First-principles data

[r2SCAN] CaBa2Si4B2O14 (space group #121) (remark: signs depend on the cell's orientation): e14 coefficient = -0.20 C/m², e36 coefficient = -0.20 C/m²
[r2SCAN+U and HSE06] ScAlV2O6 (scandium aluminum vanadium oxide) (space group #1) (remark: signs depend on the cell's orientation): e21 coefficient = -0.34 C/m², e22 coefficient = -0.22 C/m², e23 coefficient = -0.08 C/m², e24 coefficient = 0.82 C/m², e25 coefficient = 0.00 C/m², e26 coefficient = -0.58 C/m²